DFT results

Zn₂MnS₃ in Cc by r²SCAN -> vibrational free energy (50 K) 39 meV/atom, vibrational free energy (100 K) 35 meV/atom, vibrational free energy (200 K) 19 meV/atom, vibrational free energy (298 K) -7 meV/atom, vibrational free energy (600 K) -129 meV/atom, vibrational free energy (1000 K) -349 meV/atom
GaGeTe/Mo₀.₂₅W₀.₇₅S₂ bilayer by r²SCAN+rVV10 with HSE06 band edges -> electron barrier from the lower sheet into the upper 0.167 eV
benitoite-type BaSi₄O₉ by r²SCAN -> Frohlich mass (hole) 3.4 m_e, Frohlich mass (electron) 0.62 m_e
LiFe₂NbO₆ in Pbcn by r²SCAN -> magnetic moment 0.00 μB/atom
CrB(010)/Pb₂O₃(10-1) interface by r²SCAN+rVV10 (remark: this method failed a lab check: work of separation) -> work of separation 3.33 J/m²
Ag₂CdSiTe₂Se₂ in C2, mobile holes (h⁺) by r²SCAN + spin-orbit coupling (remark: The undoped crystal's own electrons and holes change the coefficient by 10 μV/K or more up to 10¹⁹ per cm³ at 900 K, and the second set's often at heavier doping and lower temperature too. Those values hang on the gap, and on giving electrons and holes the same relaxation time. r2SCAN usually makes a gap too narrow. HSE06 gives these bands a gap of 1.18 eV) -> Seebeck coefficient at 900 K (doping 1e+18 per cm³) 213 μV/K, Seebeck coefficient at 900 K (doping 1e+19 per cm³) 516 μV/K, Seebeck coefficient at 900 K (doping 1e+20 per cm³) 330 μV/K, Seebeck coefficient at 900 K (doping 1e+21 per cm³) 147 μV/K
Ni7Co2O9 in Fm-3m by r²SCAN -> calculated least direct gap 1.38 eV
Hf₃O₃N₂ in Cmc2₁, mobile holes (h⁺) by r²SCAN + spin-orbit coupling -> Seebeck coefficient at 300 K (doping 1e+18 per cm³) 702 μV/K, Seebeck coefficient at 300 K (doping 1e+19 per cm³) 504 μV/K, Seebeck coefficient at 300 K (doping 1e+20 per cm³) 309 μV/K, Seebeck coefficient at 300 K (doping 1e+21 per cm³) 135 μV/K
CoFeO(PO₄) in Pnma by r²SCAN+U -> energy above hull 0.0 meV/atom, density 4.27 g/cm³
Fd-3m LuRh2(111) on Pm-3m CoAl(111) by r²SCAN+rVV10 -> work of separation 4.07 J/m², shortest distance across 2.31 Å, contact potential 0.47 eV
CoIrSn₄ in P4/mmm by r²SCAN -> electrons per atom (filled shells, Co 3d) 8.1, band centre from the Fermi level (filled shells, Co 3d) -1.26 eV, electrons per atom (filled shells, Ir 5d) 8.3, band centre from the Fermi level (filled shells, Ir 5d) -2.77 eV, electrons per atom (filled shells, Sn 5s) 1.4, band centre from the Fermi level (filled shells, Sn 5s) -7.73 eV
Ba2AgZn2 in Amm2 by r²SCAN -> permittivity at 633 nm (ε1) -5.7, permittivity at 633 nm (ε2) 13
NaCoAsCl6 in P312 by r²SCAN+U -> electron mass (in the ab plane) 17 m_e
RbEu(SO₄)₂ in C2/c by r²SCAN -> elastic constant (C44) 31.2 GPa, elastic constant (C55) 12.3 GPa, elastic constant (C66) 13.3 GPa, elastic constant (C15) 0.3 GPa, elastic constant (C25) -3.6 GPa, elastic constant (C35) -4.3 GPa
Ho2Ge2O7 in P41212 by r²SCAN -> electron Frohlich coupling 1.95, electron polaron binding 124 meV, electron polaron mass 0.64 m_e, mean longitudinal polar phonon 62 meV
Ni3Ir2PtCu9 in Cm by GGA-PBEsol -> magnetic moment 0.11 μB/atom
AgCdInF₆ in P4₂nm by r²SCAN -> electron effective mass 0.47 m_e
SrB₂S₄ in Cccm by r²SCAN -> elastic constant (C44) 22.4 GPa, elastic constant (C55) 20.3 GPa, elastic constant (C66) 29.1 GPa
copper(II) molybdate-III in P-1, H_O defect (next to 1 Cu and 2 Mo), 12.5% H doping by r²SCAN0 (remark: not the ground state) -> net spin moment of the cell 1 μB, largest spin moment on one atom 0.815 μB
EuGa4 in I4/mmm by r²SCAN -> electrons per atom (filled shells, Ga 4p) 2.1, band centre from the Fermi level (filled shells, Ga 4p) -3.73 eV
HfCrB₂ in Amm2 by r²SCAN -> field gradient Vzz (Hf) -4.88 ×10²¹ V/m², field gradient's asymmetry (Hf) 0.53, quadrupole coupling size (Hf) 398 MHz, highest NQR line (Hf) 82.6 MHz, field gradient Vzz (Cr) 2.68 ×10²¹ V/m², field gradient's asymmetry (Cr) 0.34
Nb3MoS8 in R3m by rev-vdW-DF2 -> density of states within about 0.4 eV of the Fermi level 0.638 states/eV per atom
Ca₂N₂F in C2/c, mobile holes (h⁺) by r²SCAN + spin-orbit coupling (remark: The undoped crystal's own electrons and holes change the coefficient by 10 μV/K or more up to 10²¹ per cm³ at 300 K, up to 10²¹ at 600 K and up to 10²¹ at 900 K, and the second set's often at heavier doping and lower temperature too. Those values, of which some even have their sign reversed, hang on the overlap, and on giving electrons and holes the same relaxation time. r2SCAN can close a real gap. HSE06 gives these bands no gap) -> Seebeck coefficient at 300 K (doping 1e+18 per cm³) -1 μV/K, Seebeck coefficient at 300 K (doping 1e+19 per cm³) -1 μV/K, Seebeck coefficient at 300 K (doping 1e+20 per cm³) -1 μV/K, Seebeck coefficient at 300 K (doping 1e+21 per cm³) -3 μV/K
YVO2(SeO3)2 in Aem2, holes by HSE06 + spin-orbit coupling -> highest power factor over relaxation time (300 K) 5.7 ×10¹⁰ W/(m K² s), highest power factor over relaxation time (600 K) 11 ×10¹⁰ W/(m K² s), highest power factor over relaxation time (900 K) 16 ×10¹⁰ W/(m K² s)
GdNbO₄ (gadolinium niobate) in P2/c by r²SCAN -> Curie Weiss temperature -4.6 K
SrInSi in C2/m by r²SCAN -> electrons per atom (filled shells, In 5s) 1.2, band centre from the Fermi level (filled shells, In 5s) -6.06 eV, electrons per atom (filled shells, In 5p) 2.4, band centre from the Fermi level (filled shells, In 5p) -2.68 eV, electrons per atom (filled shells, Si 3p) 3.3, band centre from the Fermi level (filled shells, Si 3p) -3.28 eV
Ti₁₀Si₇ in P-31m by r²SCAN -> volume 15.2 Å³/atom
Fe₂Co in Cmmm by r²SCAN -> vibrational free energy (50 K) 43 meV/atom, vibrational free energy (100 K) 42 meV/atom, vibrational free energy (200 K) 31 meV/atom, vibrational free energy (298 K) 10 meV/atom, vibrational free energy (600 K) -94 meV/atom, vibrational free energy (1000 K) -291 meV/atom
wolframite-type gallium tantalate in P2/c by HSE06 -> volume 10.6 Å³/atom
SrScAg₂ in P4/mmm by r²SCAN -> field gradient Vzz (Sr) -6.80 ×10²¹ V/m², field gradient's asymmetry (Sr) 0.00, quadrupole coupling size (Sr) 50.1 MHz, highest NQR line (Sr) 8.36 MHz, field gradient Vzz (Sc) 1.63 ×10²¹ V/m², field gradient's asymmetry (Sc) 0.00
Ca3Pd2Ag in P4/mmm by r²SCAN (remark: metallic, and in good metals electrons carry most of the heat) -> bulk over shear modulus 2.17, longitudinal sound speed 3.98 km/s, transverse sound speed 2.13 km/s, mean sound speed 2.38 km/s, Debye temperature 250 K, minimum lattice thermal conductivity 0.57 W/(m K)
NbPt₂Zn in I4/mmm by r²SCAN -> calculated band gap 0.00 eV